We ran r2SCAN+rVV10 on Sr5P8 (space group C2/m, No. 12) and found that its vibrational entropy S_vib at T = 50 K is 40 J/(mol K), its vibrational entropy S_vib at T = 100 K is 129 J/(mol K), its vibrational entropy S_vib at T = 200 K is 283 J/(mol K), its vibrational entropy S_vib at T = 298 K is 395 J/(mol K), its vibrational entropy S_vib at T = 600 K is 610 J/(mol K) and its vibrational entropy S_vib at T = 1000 K is 772 J/(mol K).